First-principles data

At the LDA level, InSbSSe2 (P3m1) (remark: doubtful: it includes the strain energy of another functional's geometry) shows a ΔEf of -0.41 eV atom⁻¹.